First-principles data

Compound & Symmetry & Method & Result \\
\hline
BaY4Ag5 & P4/mmm & r²SCAN & per-atom electron population of the occupied Ba(5p) states 6.0; mean energy of the filled barium 5p states measured from the Fermi level -14.20 eV; per-atom electron population of the occupied Y(4d) states 2.2; mean energy of the filled yttrium 4d states measured from the Fermi level -1.87 eV; per-atom electron population of the occupied Ag(4d) states 9.8; mean energy of the filled silver 4d states measured from the Fermi level -5.15 eV \\
Sc2VPd9 & P4/mmm & r²SCAN & per-atom electron population of the occupied Sc(3d) states 1.7; mean energy of the filled scandium 3d states measured from the Fermi level -2.69 eV; per-atom electron population of the occupied V(3d) states 3.6; mean energy of the filled vanadium 3d states measured from the Fermi level -2.13 eV; per-atom electron population of the occupied Pd(4d) states 9.3; mean energy of the filled palladium 4d states measured from the Fermi level -2.92 eV \\
Y2TaMnSi2 & P-4m2 & r²SCAN & per-atom electron population of the occupied Si(3p) states 3.2; mean energy of the filled silicon 3p states measured from the Fermi level -2.72 eV \\
GdBiBr6 & C2 & r2SCAN+rVV10 & per-atom electron population of the occupied Br(4p) states 5.3; normalized first moment of the occupied Br 4p projected density of states about the VBM -1.43 eV \\
Ba3YIr2O9 (barium yttrium iridium oxide) & P-3m1 & r²SCAN & per-atom electron population of the occupied Ba(5p) states 5.9; mean energy of the filled barium 5p states measured from the Fermi level -12.23 eV; per-atom electron population of the occupied Y(4d) states 1.3; mean energy of the filled yttrium 4d states measured from the Fermi level -4.09 eV; per-atom electron population of the occupied Ir(5d) states 6.5; mean energy of the filled iridium 5d states measured from the Fermi level -4.34 eV \\
ZnSnTeO6 & P-31c & r²SCAN & per-atom electron population of the occupied Te(5s) states 0.7; normalized first moment of the occupied Te 5s projected density of states about the VBM -9.44 eV; per-atom electron population of the occupied Te(5p) states 1.2; normalized first moment of the occupied Te 5p projected density of states about the VBM -5.20 eV; per-atom electron population of the occupied O(2p) states 5.0; normalized first moment of the occupied O 2p projected density of states about the VBM -2.45 eV \\
RhPd14Sb & Amm2 & r²SCAN & per-atom electron population of the occupied Sb(5p) states 3.0; mean energy of the filled antimony 5p states measured from the Fermi level -5.04 eV \\
Sr3AcSb2N & Immm & r2SCAN+rVV10 & per-atom electron population of the occupied Ac(6d) states 2.0; normalized first moment of the occupied Ac 6d projected density of states about the VBM -2.47 eV; per-atom electron population of the occupied Ac(5f) states 0.6; normalized first moment of the occupied Ac 5f projected density of states about the VBM -2.14 eV; per-atom electron population of the occupied Sb(5s) states 1.7; normalized first moment of the occupied Sb 5s projected density of states about the VBM -8.53 eV \\
intermetallic SrNi2Cu & R-3m & r²SCAN & per-atom electron population of the occupied Ni(3d) states 9.0; mean energy of the filled nickel 3d states measured from the Fermi level -1.57 eV; per-atom electron population of the occupied Cu(3d) states 9.8; mean energy of the filled copper 3d states measured from the Fermi level -3.02 eV \\
intermetallic Ca2MgZn16 & R3m & r²SCAN & per-atom electron population of the occupied Zn(3d) states 10; mean energy of the filled zinc 3d states measured from the Fermi level -7.73 eV \\
CoMn5O12 (cobalt manganese oxide) & C2/m & r2SCAN+U+rVV10 & per-atom electron population of the occupied Co(3d) states 6.9; normalized first moment of the occupied Co 3d projected density of states about the VBM -3.62 eV; per-atom electron population of the occupied Mn(3d) states 4.8; normalized first moment of the occupied Mn 3d projected density of states about the VBM -3.84 eV; per-atom electron population of the occupied O(2p) states 4.8; normalized first moment of the occupied O 2p projected density of states about the VBM -2.89 eV \\
C14H12O8S & P-1 & r2SCAN+rVV10 & per-atom electron population of the occupied S(3p) states 2.1; normalized first moment of the occupied S 3p projected density of states about the VBM -5.48 eV \\